Formula; Space group; Method; Lowest antisite pair formation energy [eV]
Cu₂CdGeSeS₃; Cm; DFT-HSE06; 0.38
AgInSeS; I2₁2₁2₁; r2SCAN+rVV10; 1.07